First-principles data

Li2CaLuF8 (I-4)
functional: r2SCAN meta-GGA
bulk resistivity times mean free path along the axis where the product is largest: 75.6 ×10⁻¹⁶ Ω m²
spin polarization of the current: -100 %